Computed values

Ba₂LaIrO₆ [Fm3̄m, No. 225] by DFT-r2SCAN -> calculated band gap E_g of the nonmetallic spin channel 3.44 eV